Within DFT-PBEsol, BaAgSn3 (space group I4mm) (on the lattice of BaCuSn3) (remark: without LO-TO splitting) is found to have an ω_max(Γ) of 195 cm^-1.
Within rVV10, C10H8As3O6Ta (space group C2) (remark: without LO-TO splitting) is found to have an ω_max(Γ) of 3110 cm^-1.
Ca2CoNi3P4 (space group P-4m2) was studied in PET-OMat-S (machine-learned potential) (remark: without LO-TO splitting), where its ω_max(Γ) equals 347 cm^-1.
Nb2Te3O11 (space group P21212) was studied in DFT-r2SCAN (remark: has imaginary modes; without LO-TO splitting), where its ω_max(Γ) equals 932 cm^-1.
Within DFT-r2SCAN, Cs3RbI4 (space group Cmmm) (on the lattice of Cs3RbBr4) (remark: without LO-TO splitting) is found to have an ω_max(Γ) of 107 cm^-1.
Within DFT-r2SCAN, Sc2HfC2 (space group Immm) (remark: without LO-TO splitting) is found to have an ω_max(Γ) of 635 cm^-1.
Within DFT-PBEsol, Cs2CaCd2Se4 (space group C2/m) (remark: without LO-TO splitting) is found to have an ω_max(Γ) of 213 cm^-1.
Mn5Mo (space group C2/m) was studied in PET-OMat-S (machine-learned potential) (remark: without LO-TO splitting), where its ω_max(Γ) equals 281 cm^-1.